First-principles data

Q: What does r²SCAN give for CoV₁₆Si₇O₅₆ [#148]?
A: The net magnetic moment is 1.00 μB/formula unit.

Task: estimate the r²SCAN result for Ti4Ni15Sb [P4/m].
Answer: net magnetic moment 0.00 μB/formula unit

Task: estimate the r²SCAN result for Rb₃YbV₂O₈ [#164].
Answer: net magnetic moment 1.00 μB/formula unit

Q: What does r²SCAN give for CrFeB₈ [#14]?
A: The net magnetic moment is 0.00 μB/formula unit.